crystal & symmetry & theory & absolute entropy at 298.15 K [J/(mol K)] \\
\hline
Ba2CaTe3 & P-3m1 & PET-OMAD-S (machine-learned potential) & 284.04 \\